According to r²SCAN, CsScO2 in Cmce has a magnetic moment per formula unit of 0.00 μB.

According to r2SCAN+U+rVV10, orthorhombic PdCuSi₂O₆ in Pmma has a magnetic moment per formula unit of 0.00 μB.

At the r2SCAN+rVV10 level, monoclinic GaK₃O₃ in C2/m shows a magnetic moment per formula unit of 0.00 μB.

According to r2SCAN+SOC, cubic GaCo₂Fe in Fm3̄m has a magnetic moment per formula unit of 5.15 μB.

At the r²SCAN level, tetragonal PdSmSb₂ in P4/nmm (remark: 4f moments left out) shows a magnetic moment per formula unit of 0.00 μB.

According to HSE12, cubic FeMn₂Ge in F4̄3m (remark: other calculations of this phase find no net moment) has a magnetic moment per formula unit of 11.61 μB.

At the r2SCANh level, tetragonal Sn₂TiO₆ in P4₂/mnm shows a magnetic moment per formula unit of 0.00 μB.

According to r²SCAN, Ca3AuN in Pm-3m has a magnetic moment per formula unit of 0.00 μB.

At the r2SCAN+rVV10 level, PtWSe4 in P3m1 shows a magnetic moment per formula unit of 0.00 μB.

According to r2SCAN+rVV10, chalcopyrite SnBeP₂ has a magnetic moment per formula unit of 0.00 μB.

According to r2SCAN+rVV10, monoclinic FeBSe₃ in Cc has a magnetic moment per formula unit of 0.00 μB.

At the r²SCAN level, orthorhombic Co₃Mn in Cmmm shows a magnetic moment per formula unit of 8.89 μB.

At the r2SCAN+rVV10 level, tetragonal Zn₂Cd₂RbSb₃ in P4mm shows a magnetic moment per formula unit of 0.00 μB.

At the r²SCAN level, Ca2CrRe2O12 in Pbcn shows a magnetic moment per formula unit of 0.00 μB.

According to PW91, NiFe3O6 in R3 has a magnetic moment per formula unit of 5.38 μB.

At the rev-vdW-DF2 level, rhombohedral OsTh₂Br₂ in R3̄m shows a magnetic moment per formula unit of 0.00 μB.